DFT results

r²SCAN+rVV10 predicts that CaLaAgTe3 (space group P2_1/m) has a B/G of 1.86, a longitudinal wave velocity of 3.45 km s⁻¹, a shear sound velocity of 1.93 km s⁻¹, an average elastic wave velocity vm of 2.15 km s⁻¹, a Debye temp. of 203 K and a minimum lattice thermal conductivity κ_min of 0.41 W/(m K).

r2SCAN meta-GGA gives CoSbS (space group Pbca) (at 300 K) a frequency at which the normalised accumulated lattice thermal conductivity for 100 nm crystallites reaches 50% of 86 cm-1 and a frequency at which the normalised accumulated lattice thermal conductivity for 100 nm crystallites reaches 90% of 159 cm-1.

r²SCAN+U gives Cu2PaF8 (space group Fmm2) a ΔE_hull of 32 meV/atom, a density of 5.96 g cm⁻³ and a ΔEf with SOC of -2.953 eV atom⁻¹.

GLLB-SC predicts that InAl3P4 (space group Amm2) (+2% biaxial strain in the (100) plane, other dimensions held) has a theoretical VBM–CBM gap of 2.5 eV.

r²SCAN with HSE06's shift predicts that amorphous Hf46La34Al20 oxynitride with 12% N (remark: a learned potential made the glass) has a theoretical Tauc optical gap of 4.233 eV and a refractive index n at λ = 633 nm of 2.091.

r2SCAN meta-GGA gives Sr2Cu4ZnSi3 (space group P-4m2) a V/N of 17 Å³ per atom.

r2SCAN meta-GGA gives PdAuCu (space group I4mm) (in the unit cell of PdAuAg) an average nearest-neighbor distance of 2.757 Å and a mean bond length between the Cu site and its 12 nearest neighbours of 2.803 Å.

r²SCAN+rVV10 predicts that CuPd(110) on In2O3(0001) (corundum structure) (remark: this method failed a lab check: a work of adhesion's change between two substrates) has a work of separation of 1.63 J/m^2, a min(W_sep, 2γ_metal) of 1.63 J/m^2 and a Young–Dupré contact angle of 99 deg.

r²SCAN shifted to the HSE06 gap predicts that RbH3Te (space group Pnnm) has a refractive index extrapolated to infinite wavelength of 2.02, an electronic dielectric constant of 4.09, a n at 589 nm of 2.24, a Δn (long-wavelength limit) of 0.454, a birefringence at 589 nm of 0.874 and an energy at which direct absorption first reaches 1 per micrometre of 1.59 eV.

r2SCAN meta-GGA predicts that La2RhIn (space group Cmcm) has a principal component of the electric field gradient at the indium site of -15.6 ×10²¹ V/m², an EFG asymmetry parameter η at the In site of 0.19, an absolute value of the nuclear quadrupole coupling constant of indium of 291 MHz and a highest ν_NQR(In) of 48.4 MHz.

TASK predicts that Cr2Ru5Rh5 (space group Pmmm) (1 + 1 superlattice) has a DOS near EF (about ±0.4 eV) of 1.071 states/eV per atom.

r2SCAN meta-GGA gives NbFeGe (space group P4/nmm) an avg. Bader charge (Nb) of 0.93 e, an avg. Bader charge (Fe) of 0.16 e and an avg. Bader charge (Ge) of -1.09 e.

r2SCAN meta-GGA predicts that Sr4TiRuO8 (space group Cmmm) has a slope of Eg versus pressure of -18.7 meV/GPa, a theoretical band gap volume deformation potential of 2.57 eV, a theoretical rate of change of the minimum vertical gap with the natural logarithm of volume of 2.57 eV, a d ln μ/d ln V of the magnetic moment μ of 0.16 and a bulk modulus under hydrostatic loading of 137 GPa.

PET-OMat-S (machine-learned potential) gives CoAu2CuSn2 (space group Immm) (remark: not the ground state) a bulk elastic modulus of 95 GPa.

r²SCAN+rVV10 predicts that a SnO/W0.75Mo0.25Se2 van der Waals heterostructure has an interlayer binding energy per unit area of 13.2 meV/Å², an interlayer distance of 3.82 Å and an interfacial dipole of -0.0655 eV.

r²SCAN+rVV10 gives SrCdSi (space group F-43m) a bulk elastic modulus of 44 GPa.